DFT results

[HSE06@PBE] Ba2AsCl [R-3m]: calculated E_gap = 1.71 eV
[HSE06+D3] Sc2Se3 [C2/m]: calculated E_gap = 1.12 eV [measured: Sc2Se3 (Fddd): band gap 2.13 eV]
[DFT-PBEsol] Ta2WN3 [P-6m2]: calculated E_gap = 0.00 eV
[DFT-r2SCAN] SmAg4In [R3m] (remark: 4f levels left out): calculated E_gap = 0.00 eV